Q: What does hybrid DFT (HSE06) give for Cs4Cu2PSb (Amm2)?
A: The volume of the conventional unit cell is 578.4 Å³, the number of formula units Z is 2 and the volume per atom is 36.15 Å³.

Task: estimate the DFT (PBEsol) result for Zr2Ir2SiGe (Pmn21).
Answer: volume of the conventional unit cell 193.6 Å³ and number of atoms in the cell 12

Q: What does r²SCAN+rVV10 give for RuNiCuAl3 (P4mm)?
A: The volume of the conventional unit cell (Z = 1) is 75.72 Å³.

Task: estimate the DFT (r2SCAN) result for orthorhombic BaMg2Sn (Cmcm, #63).
Answer: volume of the conventional unit cell 495.2 Å³ and number of atoms in the cell 16

Task: estimate the PET-MAD-S 1.6 (machine-learned potential) result for orthorhombic TiV2TaSi4 (Pmm2, #25) (remark: doubtful: it relaxed to a cell whose proportions differ from the given one's by over 8%).
Answer: volume of the conventional unit cell 112.1 Å³ and number of formula units Z 1

Task: estimate the DFT (PBEsol) result for tetragonal ZrCuSiP (P4/nmm, #129).
Answer: volume of the conventional unit cell 118.8 Å³ and number of formula units Z 2

Task: estimate the DFT (PBEsol) result for half-Heusler LiZnP.
Answer: volume of the conventional unit cell 182.6 Å³ and number of formula units Z 4

Q: What does DFT (r2SCAN) give for hexagonal Mg3Ag5In (P63/mcm, #193)?
A: The volume of the conventional unit cell is 330.5 Å³, the number of formula units Z is 2 and the volume per atom is 18.36 Å³.

Task: estimate the PET-OMat-S (machine-learned potential) result for CaAuAl4Ge2 (R-3m).
Answer: volume of the conventional unit cell (hexagonal axes) 495.8 Å³ and number of atoms in the cell 24

Task: estimate the DFT (r2SCAN) result for orthorhombic EuCdGeS4 (Ama2, #40).
Answer: volume of the conventional unit cell (Z = 4) 672.3 Å³

Task: estimate the DFT (r2SCAN) result for orthorhombic LaTeF (Pnma, #62).
Answer: volume of the conventional unit cell 309.4 Å³ and number of atoms in the cell 12

Q: What does DFT (PBEsol) give for Cs4HfZrI12 (R-3m)?
A: The volume of the conventional unit cell (hexagonal axes) is 2300 Å³ and the number of atoms in the cell is 54.

Q: What does DFT (PBEsol) give for tetragonal Sc2Ag2Cu2MgIn (P-4m2, #115)?
A: The volume of the conventional unit cell is 137.5 Å³ and the number of atoms in the cell is 8.

Q: What does r²SCAN+rVV10 give for monoclinic ZnSb2F8 (C2/m, #12)?
A: The volume of the conventional unit cell (22 atoms) is 310.2 Å³ and the volume per atom is 14.10 Å³.

Task: estimate the PET-OMAD-S (machine-learned potential) result for Sc4InN5 (R-3m).
Answer: volume of the conventional unit cell (hexagonal axes) 342.8 Å³ and number of formula units Z 3

Q: What does DFT (r2SCAN) give for tetragonal Mn2OSe (I-42d, #122) (remark: not the ground state)?
A: The volume of the conventional unit cell (16 atoms) is 297.2 Å³.

Q: What does DFT (r2SCAN) give for trigonal Ca2MgSe3 (P-3m1, #164)?
A: The volume of the conventional unit cell is 145.0 Å³ and the number of atoms in the cell is 6.

Q: What does DFT (r2SCAN) give for monoclinic Pu2ONBr (C2/m, #12)?
A: The volume of the conventional unit cell (20 atoms) is 411.8 Å³.

Q: What does rev-vdW-DF2 give for orthorhombic AuN2 (Fmmm, #69)?
A: The volume of the conventional unit cell (12 atoms) is 184.5 Å³ and the volume per atom is 15.38 Å³.

Task: estimate the r²SCAN+D3(BJ) result for monoclinic In2Al3GaAs4P2 (Cm, #8).
Answer: volume of the conventional unit cell (Z = 2) 563.1 Å³

Q: What does DFT (PBEsol) give for orthorhombic PbRhO3 (Pnma, #62)?
A: The volume of the conventional unit cell is 271.6 Å³ and the number of atoms in the cell is 20.

Q: What does DFT (r2SCAN) give for beta-NaHSO4?
A: The volume of the conventional unit cell (Z = 4) is 324.4 Å³.

Task: estimate the r²SCAN+rVV10 result for GaSi2Se (P3m1).
Answer: volume of the conventional unit cell 358.6 Å³ and number of atoms in the cell 16

Task: estimate the WC result for cubic LiTiPtGa (P-43m, #215).
Answer: volume of the conventional unit cell 229.6 Å³ and number of formula units Z 4

Task: estimate the PBE0 result for monoclinic TaCl4 (C2/m, #12).
Answer: volume of the conventional unit cell (20 atoms) 614.0 Å³ and volume per atom 30.70 Å³

Task: estimate the DFT (r2SCAN) result for Ca2NpF8 (I4/mmm).
Answer: volume of the conventional unit cell 328.5 Å³, number of formula units Z 2 and volume per atom 14.93 Å³

Q: What does DFT (r2SCAN) give for orthorhombic LiBiO3 (Pnna, #52)?
A: The volume of the conventional unit cell (Z = 4) is 244.2 Å³ and the volume per atom is 12.21 Å³.

Q: What does rev-vdW-DF2 give for monoclinic NaCeP2Se6 (P21/c, #14)?
A: The volume of the conventional unit cell (40 atoms) is 1010 Å³ and the volume per atom is 25.26 Å³.

Q: What does MACE-MPA-0+D3(BJ) (machine-learned potential) give for monoclinic SnMgO2 (P21/m, #11)?
A: The volume of the conventional unit cell (8 atoms) is 124.8 Å³.

Q: What does r²SCAN+rVV10 give for monoclinic CsKAuSb (P21/m, #11)?
A: The volume of the conventional unit cell (8 atoms) is 293.1 Å³.

Q: What does rev-vdW-DF2 give for orthorhombic HfMoTe4 (Pmn21, #31)?
A: The volume of the conventional unit cell (Z = 2) is 331.1 Å³.

Q: What does r²SCAN+U give for orthorhombic Cs2RbMnO4 (Imm2, #44)?
A: The volume of the conventional unit cell is 363.8 Å³ and the number of formula units Z is 2.